We ran r2SCAN on tetragonal Y2TiNbSi2 [P-4m2, tetragonal] and found that its d(log moment)/d(log volume) is 0.02 and its inverse volume compressibility is 99.1 GPa.
We ran r2SCAN on orthorhombic Zr5TiIn6 [Immm, orthorhombic] and found that its d(log moment)/d(log volume) is 3.11 and its inverse volume compressibility is 97.5 GPa.
We ran r2SCAN on tetragonal AgAl3As2Se2 [P-4m2, tetragonal] and found that its rms vibrational amplitude of selenium in the c direction at 298 K is 0.103 Å and its root mean square atomic displacement (Se, ⊥ c, 298 K) is 0.115 Å.
We ran r2SCAN on cubic ZrRhAs [F-43m, cubic] and found that its formation energy is -1.16 eV atom⁻¹.
When BaCuCl3 [P21/c] is calculated with r2SCAN+rVV10 shifted to the HSE06 gap, the refractive index at 589 nm for light polarized at 8° to a is 1.84, the refractive index approximately perpendicular to (001) at a wavelength of 589 nm is 1.86 and the index of refraction along b at a wavelength of 589 nm is 1.87.
When monoclinic InBiSb2S3Te3 [Cm, monoclinic] (Cm chemical order, 67% hetero-pairs) is calculated with r2SCAN (remark: doubtful: it includes the strain energy of another functional's geometry), the ΔE relative to the Pm configuration is -4.171 meV per atom.
We ran HSE06 + spin-orbit coupling on holes in Pd5ZnSe [P4/mmm] and found that its thermopower at room temperature for a doping level of 1e+18 cm⁻³ is 12 μV K⁻¹, its thermopower at room temperature for a doping level of 1e+19 cm⁻³ is 12 μV K⁻¹, its thermopower at room temperature for a doping level of 1e+20 cm⁻³ is 12 μV K⁻¹ and its thermopower at room temperature for a doping level of 1e+21 cm⁻³ is 12 μV K⁻¹.
We ran r2SCAN+rVV10 on monoclinic SnC2H6F2 [P21/c, monoclinic] and found that its net magnetic moment μ is 0.00 μB per atom.